When AgF₆KPt in P312 (+2% (0001) biaxial strain, out-of-plane dimension fixed) is calculated with r²SCAN, the median photon energy hν for optical transitions is 7.306 eV, the strain energy is 2.782 meV/atom and the average of the two in-plane principal stresses (tension taken as positive) is 1.782 GPa.
When AgInTe₂ in Pna2₁ is calculated with HSE06, the median photon energy hν for optical transitions is 4.433 eV.
We ran r²SCAN on GeO₄Zr in I4₁/a and found that its median photon energy hν for optical transitions is 9.181 eV.
We ran r²SCAN on BaNa₂S₃SeSi in P1 and found that its median photon energy hν for optical transitions is 6.931 eV.